DFT results

Within DFT-PBEsol, Rh₂Ba (I4₁/amd, No. 141) is found to have a magnetic moment per formula unit of 0.00 μB.

PuK₂RbI₈ (P1̄, No. 2) was studied in r²SCAN+U, where its total spin moment equals 0.00 μB/formula unit.

Mg3InTe4 (R-3m) was studied in DFT (r2SCAN), where its magnetic moment equals 0.00 μB per formula unit.

Within sX-LDA, LaRuSbO6 (P312) (remark: another spin order may be lower) is found to have a net moment of 2.00 μB/formula unit.

Within r²SCAN+U, VCu₁₆Ca₁₅O₃₂ (Fmm2, No. 42) (remark: the magnetic order is undecided) is found to have a magnetic moment per formula unit of 2.02 μB.

Within M06-SX, TiTaO4 (P21/c) (remark: other calculations of this phase find no net moment) is found to have a magnetic moment of 1.00 μB per formula unit.

Within hybrid DFT (HSE06), ZrCo5 (F-43m) is found to have a magnetic moment of 8.07 μB/formula unit.

NiCoMg (Cmcm, No. 63) was studied in DFT (r2SCAN), where its total magnetic moment equals 2.09 μB per formula unit.

Within DFT (r2SCAN), Ni₃Co₃Nb₂ (Pmmm, No. 47) is found to have a magnetic moment of 0.73 μB/formula unit.

Within r²SCAN+rVV10, YCF₇ (I4/mcm, No. 140) is found to have a total spin moment of 0.00 μB per formula unit.

Sc₄SbS₃ (R3̄m, No. 166) was studied in DFT (r2SCAN), where its net magnetic moment equals 0.00 μB/formula unit.

Within r²SCAN+rVV10, CsAgN₂O₆ (C2/m, No. 12) is found to have a total magnetic moment of 0.00 μB/formula unit.